Calculated properties

- C24H24I2S2Si2 (P-1): r²SCAN+rVV10 shear modulus G 3.6 GPa, Young modulus 9.7 GPa, Poisson coefficient 0.35, theoretical density 1.84 g/cm^3, bulk modulus −V(∂P/∂V) 10.3 GPa, universal anisotropy index (5G_V/G_R + K_V/K_R − 6) 3.8
- Sc5Co4Ni (P4/mmm), +1.6% uniaxial strain along [100]: GGA-PBEsol magnetic moment 0.08 Bohr magnetons per atom
- BaCuAl2 (Cmcm, no. 63): r2SCAN meta-GGA elastic constant C11 117 GPa, elastic constant C12 26.9 GPa, elastic constant C13 28.4 GPa, elastic constant C22 75.1 GPa, elastic constant C23 25.8 GPa, elastic constant C33 101 GPa
- SnO(SO4) (C2/c, no. 15), (110) surface plane, top layer O, then OS: r2SCAN meta-GGA computed surface bandgap E_g 3.15 eV